Ca₂HgAsP (space group #36), temperature: 800 / PET-MAD corrected by r²SCAN+rVV10, by classical dynamics / mean linear thermal expansion coefficient from 300 to 800 K by molecular dynamics with a DFT-corrected potential 18.2 10⁻⁶/K